r²SCAN run on monoclinic Np3GaTl2O12 in C2/m finished: total spin moment (SOC included) = 0.06 μB per formula unit
r²SCAN run on Ba6Pt2Zn in P-31m finished: total spin moment (SOC included) = 0.11 μB per formula unit
r²SCAN run on monoclinic In2Bi5O12 in C2/m finished: total spin moment (SOC included) = 0.98 μB per formula unit
r²SCAN run on Y6PtIn2 in P-62m finished: total spin moment (SOC included) = 2.91 μB per formula unit
r²SCAN run on Pd3Pt4In in I4/mmm finished: total spin moment (SOC included) = 0.00 μB per formula unit
r2SCAN+rVV10 run on Cs3Ta2Ni3S8 in C2 finished: total spin moment (SOC included) = 2.99 μB per formula unit
r2SCAN+rVV10 run on hexagonal GaLa6Sb2 in P-62m finished: total spin moment (SOC included) = 6.21 μB per formula unit
r2SCAN+U+rVV10 run on monoclinic PtCu5Cl12 in C2/m finished: total spin moment (SOC included) = 3.00 μB per formula unit
r²SCAN run on monoclinic Pa3K4Si4O17 in C2/m finished: total spin moment (SOC included) = 0.86 μB per formula unit